Computed values

Calculations on RuNbMo2O10 (P4mm) with GGA-PBE (remark: doubtful) yield a conventional cell volume of 192.3 Å³ and a number of atoms in the cell of 14.
Calculations on RbMgBi (P4/nmm) with PET-OMAD-S (machine-learned potential) yield a conventional cell volume (6 atoms) of 210.2 Å³.
With r²SCAN, we obtain for La3Pd7Ge4 (C2/m) a conventional cell volume (Z = 2) of 537.9 Å³.
With r²SCAN+U, we obtain for Co2AsO5H (Pnnm) a conventional cell volume of 433.4 Å³, a number of formula units Z of 4 and a volume per atom of 12.04 Å³.
Calculations on Ge13Si3 (Cm) with GFN1-xTB (tight binding) yield a conventional cell volume of 764.6 Å³, a number of formula units Z of 2 and a volume per atom of 23.89 Å³.
With r²SCAN+U+rVV10, we obtain for CuLuO3 (Pnma) a conventional cell volume of 214.4 Å³, a number of formula units Z of 4 and a volume per atom of 10.72 Å³.
With r²SCAN, we obtain for SnMn2Ge (Pmmn) a conventional cell volume of 146.6 Å³ and a number of formula units Z of 2.
Calculations on Al2YGdO6 (Pmn21) with r²SCAN yield a conventional cell volume of 205.6 Å³ and a number of formula units Z of 2.
Calculations on SnSi7C8 (R3m) with PET-MAD-S 1.6 (machine-learned potential) yield a conventional cell volume (hexagonal axes) of 530.7 Å³, a number of formula units Z of 3 and a volume per atom of 11.06 Å³.
Calculations on rock-salt EuS with vdW-DF3-opt2 yield a conventional cell volume (8 atoms) of 193.1 Å³ and a volume per atom of 24.14 Å³.
Calculations on InBNSb (R3m) with vdW-DF-C09 yield a conventional cell volume (hexagonal axes) of 210.2 Å³ and a number of formula units Z of 3.
With r²SCAN+U, we obtain for CoMnO3 (R-3) a conventional cell volume (hexagonal axes) of 290.7 Å³, a number of atoms in the cell of 30 and a volume per atom of 9.690 Å³.
With Stillinger-Weber (force field), we obtain for ZnHg3Te4 (Pc) a conventional cell volume of 516.6 Å³ and a number of formula units Z of 2.
With GGA-PBE, we obtain for MnP-type NiSi (Pnma) a conventional cell volume of 97.71 Å³, a number of formula units Z of 4 and a volume per atom of 12.21 Å³.
Calculations on Ga3InPt4Ge4 (P-43m) with r²SCAN+SOC yield a conventional cell volume of 218.6 Å³ and a number of formula units Z of 1.
Calculations on Ni2K2Cs4O7 (C2/m) with r²SCAN+rVV10 yield a conventional cell volume of 612.9 Å³, a number of formula units Z of 2 and a volume per atom of 20.43 Å³.
Calculations on FeBiBa2Se5 (Pnma) with r²SCAN+rVV10 yield a conventional cell volume (Z = 4) of 1065 Å³.
With GGA-PBEsol, we obtain for HgAu2Pt (Cmm2) a conventional cell volume (Z = 2) of 137.4 Å³.
Calculations on PX-phase TiPbO3 with GGA-PBE yield a conventional cell volume of 611.5 Å³ and a number of atoms in the cell of 40.
With r²SCAN+U, we obtain for WTaO4 (Pmn21) a conventional cell volume of 143.6 Å³ and a number of formula units Z of 2.
With GGA-PBEsol, we obtain for Li2MgCdN2 (R3m) a conventional cell volume (hexagonal axes) of 203.5 Å³ and a number of atoms in the cell of 18.
Calculations on NbTi4N5 (Fmmm) with PET-OMAD-S (machine-learned potential) yield a conventional cell volume of 382.2 Å³ and a number of atoms in the cell of 40.
Calculations on O3-ScNaO2 with GGA-PBE yield a conventional cell volume (hexagonal axes, 12 atoms) of 143.5 Å³.
Calculations on zinc-blende Si0.5Ge0.5 (F-43m) with revTPSS yield a conventional cell volume (8 atoms) of 172.3 Å³ and a volume per atom of 21.54 Å³.
Calculations on RaAg (Cmcm) with r²SCAN yield a conventional cell volume of 314.6 Å³ and a number of atoms in the cell of 8.
Calculations on SnPtBaGe2 (I4mm) with r²SCAN yield a conventional cell volume of 235.1 Å³ and a number of formula units Z of 2.
With rev-vdW-DF2, we obtain for YHfGa6 (P4/mmm) a conventional cell volume of 145.4 Å³ and a number of formula units Z of 1.
With r²SCAN+rVV10, we obtain for ZrPdSn (P63mc) a conventional cell volume (6 atoms) of 120.6 Å³.
Calculations on MoNb3CN2 (Imm2) with HSE yield a conventional cell volume (14 atoms) of 162.2 Å³.
Calculations on CuBaTeF (P4/nmm) with r²SCAN+rVV10 yield a conventional cell volume (8 atoms) of 180.2 Å³ and a volume per atom of 22.53 Å³.
Calculations on HgSe (Pnma) with PET-OMAD-S+D3(BJ) (machine-learned potential) (remark: doubtful: it relaxed to a cell whose proportions differ from the given one's by over 8%) yield a conventional cell volume of 198.4 Å³ and a number of formula units Z of 4.
With r²SCAN, we obtain for Heusler AlCuAu2 a conventional cell volume of 241.8 Å³ and a number of atoms in the cell of 16.